crystal, space group, system, method, remark, result
amorphous Hf40La25Ta23Sr12 oxide, -, -, r²SCAN with HSE06's shift, a learned potential made the glass, calculated Tauc band gap 5.21 eV; refractive index at 633 nm 2.034
CsAcMo2O8, "P-3m1, #164", -, HSE06, -, calculated VBM–CBM gap 5.81 eV
La3RuPt2Sn3, "P-62m, #189", -, r²SCAN, -, g(EF) 0.59 per eV per atom
Ni2Si, Pnma, -, r²SCAN, -, single-crystal elastic constant C11 251 GPa; single-crystal elastic constant C12 163 GPa; single-crystal elastic constant C13 157 GPa; single-crystal elastic constant C22 377 GPa; single-crystal elastic constant C23 175 GPa; single-crystal elastic constant C33 362 GPa
YPd7Te2, "I4/mmm, #139", -, r²SCAN, "metallic, and in good metals electrons carry most of the heat", "Pugh ratio (K/G) 4.24; longitudinal wave speed cL 4.09 km/s; shear-wave speed cs 1.73 km/s; mean acoustic wave velocity 1.96 km/s; ΘD 219 K; κL,min 0.59 W/(m K)"
YPd2GeSi, "P4/nmm, #129", -, r²SCAN, -, orbital-resolved DOS at EF for Y 4d (eV⁻¹ per Y atom) 0.73; orbital-resolved DOS at EF for Pd 4d (eV⁻¹ per Pd atom) 0.29; orbital-resolved DOS at EF for Ge 4s (eV⁻¹ per Ge atom) 0.084; orbital-resolved DOS at EF for Ge 4p (eV⁻¹ per Ge atom) 0.30; orbital-resolved DOS at EF for Si 3p (eV⁻¹ per Si atom) 0.55
Sc6FeSb2, P-62m, -, r²SCAN, -, Sb 5p PDOS per atom integrated over occupied states 4.1; mean energy of the filled antimony 5p states measured from the Fermi level -3.24 eV
BaGa2S2Se2, "Cccm, #66", -, LDA, -, mh* (harmonic average over directions) 0.614 m_e
LaInO3, Imma, electrons, HSE06 with spin–orbit coupling, -, Seebeck coefficient α for a doping density of 1e+18/cm³ at 600 K -475 uV/K; Seebeck coefficient α for a doping density of 1e+19/cm³ at 600 K -280 uV/K; Seebeck coefficient α for a doping density of 1e+20/cm³ at 600 K -111 uV/K
TmPtAl(100), "Pnma, #62", Tm termination above Al, r²SCAN, -, perpendicular relaxation of the outermost thulium atoms away from the slab's central plane -0.22 angstrom
Sc4Cu2In5, "P2/m, #10", -, r²SCAN, -, magnetic moment 0.00 μB per atom
Cu3Sn, P63/mmc, "Re substituting for Cu, 1 in 18", TM, -, density of electronic states g(E) within roughly 0.4 eV on either side of the Fermi level 0.360 states/eV per atom